{"formula": "Cu2MgSiSe2S2", "sg": "Pmn21", "xc": "r²SCAN", "magnetization M [Bohr magnetons per atom]": 0.00}
{"formula": "Ba6PdN2", "sg": "C2/m", "xc": "r2SCAN+rVV10", "magnetization M [Bohr magnetons per atom]": 0.06}
{"formula": "Mg4CoNiO6", "sg": "C2/m", "xc": "BEEF-vdW", "magnetization M [Bohr magnetons per atom]": 0.42}
{"formula": "Rb12GaGe4VS18", "sg": "Cm", "xc": "r2SCAN+rVV10", "magnetization M [Bohr magnetons per atom]": 0.00}